C14H18Fe (space group P-1) | r2SCAN+rVV10 | energy separation to the next valence band of the same spin: 0.24 eV | separation of the valence-band edges of the two spin channels: 0.08 eV
NiPdCl6 (space group P-31c) | r2SCAN+U+rVV10 | energy separation to the next valence band of the same spin: 0.00 eV
BaCoOsO6 (space group P312) | r2SCAN+U | energy separation to the next valence band of the same spin: 0.63 eV
EuF3 (space group P-3m1) | r2SCAN | energy separation to the next valence band of the same spin: 0.03 eV | separation of the valence-band edges of the two spin channels: 1.68 eV
Li3YPu2Te6 (space group C2/m) | r2SCAN+rVV10 | energy separation to the next valence band of the same spin: 0.15 eV
GdYAg2O4 (space group P-3m1) | r2SCAN | energy separation to the next valence band of the same spin: 0.00 eV
Tl3Sc2UTe6 (space group C2/m) | r2SCAN+rVV10 | energy separation to the next valence band of the same spin: 0.00 eV
Cs3KOs2O8 (space group P-3m1) | r2SCAN | energy separation to the next valence band of the same spin: 0.00 eV
NiFeSe4 (space group P2_1/c) | r2SCAN | energy separation to the next valence band of the same spin: 0.11 eV
Tl2SrInI6 (space group R3) | r2SCAN+rVV10 | energy separation to the next valence band of the same spin: 1.13 eV
CaPbVCl6 (space group P-31c) | r2SCAN+U+rVV10 | energy separation to the next valence band of the same spin: 0.00 eV
Cs3Rb3MnCl8 (space group R-3m) | r2SCAN+U+rVV10 | energy separation to the next valence band of the same spin: 0.00 eV | separation of the valence-band edges of the two spin channels: 0.85 eV